First-principles data

With DFT-r2SCAN, we obtain for SrGeO3 (Pm-3m) an electron effective mass m* of 0.19 m0.

Calculations on InSbTe₃ (R3m) with r²SCAN+rVV10 yield an In-projected ⟨ω_ph⟩ of 95 cm^-1, a Sb-projected ⟨ω_ph⟩ of 92 cm^-1 and a Te-projected ⟨ω_ph⟩ of 91 cm^-1.

Calculations on silicon(IV) oxide (P2₁/c) (-2.4% biaxial strain in the (001) plane) with DFT-r2SCAN yield a unit-cell edge length a of 8.338 Å, a unit-cell parameter b of 4.881 Å, a c-axis lattice parameter of 9.726 Å, a theoretical density of 2.408 g/cm^3, an average distance from each atom to its closest neighbor of 1.611 Å and a minimum distance from Si to its nearest neighbors of 1.610 Å. When unstrained SiO2 (amorphous, fused quartz glass) is measured, the density is 2.2 g/cm³ (293 K).

With MS2, we obtain for NaLiB2C2 (P-6m2) (+2% uniaxial strain along [0001]) a calculated E_g (direct) of 1.111 eV.

Calculations on La₂Ni₅Cu₅ (Pmmm) with DFT-r2SCAN yield a La 5d orbital occupancy per atom of 2.5, an occupied La 5d band center relative to the Fermi level of -2.88 eV, a La 4f orbital occupancy per atom of 0.2, an occupied La 4f band center relative to the Fermi level of -1.90 eV, a Ni 3d orbital occupancy per atom of 8.9 and an occupied Ni 3d band center relative to the Fermi level of -1.53 eV.

With r²SCAN+rVV10, we obtain for ZrTi₂Te₆ (P3̄1m) a bulk modulus B of 30 GPa.

With DFT-r2SCAN, we obtain for Zr₃O₃N₂ (Cm) a nearest-neighbour bond length d(Zr–N) of 2.04 Å and a nearest-neighbour bond length d(Zr–O) of 2.04 Å.

Calculations on Sc₂Ni₂Si (Immm) with DFT-r2SCAN yield a spectral width of the indefinite-permittivity range of 0.00 eV and an interband ε_2 averaged over 800–2500 nm of 27.

Calculations on C₁₄H₁₈N₄ (Pc) with r²SCAN+rVV10 yield a formation energy relative to the convex hull of 186 meV atom⁻¹, a cohesion energy of 4.73 eV per atom and a theoretical density of 1.32 g/cm^3.

With MACE-MPA-0 (machine-learned potential), we obtain for Sr₂SiH₈ (C2/m) a volume of 13 Å³ per atom.

With DFT-HSE06, we obtain for PbAl₃(BO₃)₄ (R32) a largest magnitude of the magnetisation integrated over one Pb-centred atomic sphere of 0.19 μB.

Calculations on Sr₃Ga₂As₄ (C2/c) with perturbation theory (r²SCAN) yield a clamped-ion permittivity ε_∞ used for AMSET transport calculations of 9.2.

Calculations on K₆Ag₂IBr₃ (C2) with DFT-HSE06 yield a lowest optical phonon frequency at Γ (imaginary shown as negative) of 32.05 cm^-1.

Calculations on orthorhombic ytterbium orthoaluminate with r²SCAN shifted to the HSE06 gap yield a long-wavelength refractive index of 1.86, an electronic part of the relative permittivity (ε_el) of 3.45, a refractive index at a wavelength of 589 nm of 1.88, a zero-frequency electronic birefringence Δn(0) of 0.014, a birefringence (λ = 589 nm) of 0.015 and an Abbe's number of 50.

Calculations on Fe₂Ni₄MgHgN₂ (I4/mmm) with DFT-PBEsol yield a bulk modulus B of 191 GPa.

With r²SCAN and r²SCAN+rVV10, we obtain for BaAg₂SiTeSe₃ (P1) a maximum polar LO phonon wavenumber of 426 cm^-1.

Calculations on a neutral P vacancy (V_P) in ordered InAs₀.₂₅P₀.₇₅ (P4̄3m) (P-rich) with r²SCAN+rVV10 yield a formation energy E_f of 2.9 eV.

With r²SCAN, Reuss's bound at 300 K, we obtain for lithium orthotitanate (Cmcm) a bulk modulus (Reuss bound) at room temperature calculated with r²SCAN of 78.7 GPa.

With DFT-r2SCAN, we obtain for LaNiPN (P4/nmm) a modulus of the nitrogen nuclear quadrupole coupling e²Qq/h of 1.29 MHz and a highest N NQR frequency of 0.967 MHz.

With evGW0 from r²SCAN, we obtain for Ba₃Sn₂ (P4₃2₁2) a smallest direct gap from eigenvalue self-consistent GW0 of 0.94 eV.

Calculations on In₂CrF₆ (P1̄) with r²SCAN+U yield an isochoric specific heat capacity (298 K) of 0.496 J g⁻¹ K⁻¹.

With vdW-DF3-opt2, we obtain for Ir₃Pt (R3̄m) an E_form of 0.0 eV per atom.

Calculations on Eu₂Pd₃ (Immm) with DFT-r2SCAN (remark: without LO-TO splitting) yield a maximum zone-center phonon frequency (no LO-TO splitting) of 188 cm^-1.

With DFT-r2SCAN, we obtain for melilite-type Dy₂Be₂GeO₇ (at 300 K) a frequency at which the normalised accumulated lattice thermal conductivity reaches 50% of 51 cm^-1 and a frequency at which the normalised accumulated lattice thermal conductivity reaches 90% of 142 cm^-1.

Calculations on RhPd3Sn4 (Pm) with DFT-r2SCAN yield an elastic tensor component C11 of 169 GPa, an elastic tensor component C12 of 124 GPa, an elastic tensor component C13 of 94.8 GPa, an elastic tensor component C22 of 143 GPa, an elastic tensor component C23 of 99.7 GPa and an elastic tensor component C33 of 138 GPa.

Calculations on the In₀.₁₈₇₅Ga₀.₈₁₂₅As₀.₆₈₇₅Sb₀.₃₁₂₅–Al₀.₆₂₅Ga₀.₃₇₅As₀.₄₃₇₅Sb₀.₅₆₂₅ heterointerface, pseudomorphic on InP(001) with HSE06 + spin-orbit coupling yield a conduction band discontinuity ΔE_c (positive if higher in Al₀.₆₂₅Ga₀.₃₇₅As₀.₄₃₇₅Sb₀.₅₆₂₅) of 0.816 eV, a valence band discontinuity ΔE_v (positive if higher in In₀.₁₈₇₅Ga₀.₈₁₂₅As₀.₆₈₇₅Sb₀.₃₁₂₅) of 0.102 eV, a calculated E_g(In₀.₁₈₇₅Ga₀.₈₁₂₅As₀.₆₈₇₅Sb₀.₃₁₂₅) of 0.569 eV and a calculated E_g(Al₀.₆₂₅Ga₀.₃₇₅As₀.₄₃₇₅Sb₀.₅₆₂₅) of 1.49 eV.

With DFT-r2SCAN, we obtain for ScPt₆Sb (P4/mmm) a modulus of rigidity (G) of 63.5 GPa, a modulus of elasticity of 173 GPa, a Poisson's coefficient ν of 0.36, a theoretical density of 17.2 g/cm^3, a bulk modulus (K) of 214 GPa and a universal anisotropy index A^U of 0.24.

With DFT-r2SCAN, we obtain for lithium silicofluoride (P321) a root-mean-square displacement of Li along one axis at 0 K of 0.090 Å, a root-mean-square displacement of Si along one axis at 0 K of 0.044 Å and a root-mean-square displacement of F along one axis at 0 K of 0.060 Å.

With DFT-HSE06, we obtain for Ti₃SiC₂(0001)/4H-SiC(0001) contact with Ga replacing Si at the interface (3.05×10¹⁴ per cm²) (remark: the cell has a built-in field; a lone dopant may differ; an idealized interface; the same calculation in r2SCAN failed its lab check on Si and Ge) a Φ_Bn of 1.55 eV and a valence-band Schottky barrier of 1.58 eV.

Calculations on MgAl₂SnP₄ (I4̄) (temperature: 300, grain: 20, mass of: Sn, mass: 27.0) with Boltzmann equation in r²SCAN, with Sn's mass set to 27 yield a directionally averaged κ_L at room temperature from the r2SCAN phonon BTE with one element's mass altered of 44.42 W/(m K), a lattice thermal conductivity along the most conductive direction at room temperature (BTE, r2SCAN, atomic mass of one element changed) of 44.95 W/(m K), a lowest directional κ_L at room temperature (r2SCAN, phonon BTE, mass of one element altered) of 43.36 W/(m K), a lattice thermal conductivity anisotropy κ_max/κ_min at room temperature with one element's mass changed (BTE, r2SCAN) of 1.04, a direction-averaged κ_L at room temperature without isotope scattering (r2SCAN phonon BTE, modified atomic mass for one element) of 45.33 W/(m K) and an average phonon linewidth-to-frequency ratio at room temperature from the r2SCAN Boltzmann transport equation with the mass of one element modified of 0.42 %.

Calculations on TiNbO₄ (I4₁md) with GW (G0W0@r²SCAN) yield a spectral weight of the quasiparticle peak at the VBM of 0.63 and a quasiparticle renormalization factor Z at the CBM of 0.68.

Calculations on MgSn₃ (P6₃/mmc) with DFT-r2SCAN yield a plasma frequency ω_p of 7.57 eV, an rms band velocity at the Fermi level of 11.2 ×10⁵ m/s, a product of resistivity and mean free path of 10.1 ×10⁻¹⁶ Ω m², a minimum unscreened plasma frequency of 7.26 eV, a maximum plasma frequency of 8.16 eV and a ρ_0λ along the best axis of 8.70 ×10⁻¹⁶ Ω m².